First-principles data

Cu2CdSnSeS3 [P1]
functional: GGA-PBEsol
unit cell volume: 172.2 Å³
number of formula units Z: 1

Fe$_{2}$Al$_{3}$ [I4/mmm, #139]
functional: GGA-PBEsol
unit cell volume: 120.9 Å³
number of atoms in the cell: 10
volume per atom: 12.09 Å³

MoSiC2 [P63mc]
functional: r²SCAN
unit cell volume (8 atoms): 92.97 Å³

lead sulfide [Cmcm, #63]
functional: r2SCANh
unit cell volume (8 atoms): 213.2 Å³

AcPtSb [P6$_{3}$mc, #186]
functional: r2SCAN+rVV10
unit cell volume (12 atoms): 335.6 Å³

cesium nickel chloride [R$\bar{3}$m, #166]
functional: LDA
remark: doubtful
unit cell volume (hexagonal axes, Z = 9): 1008 Å³

ZrAuIn [F-43m]
functional: r²SCAN
unit cell volume (12 atoms): 270.5 Å³

NbV [Cmmm]
functional: GGA-PBE
unit cell volume (4 atoms): 63.56 Å³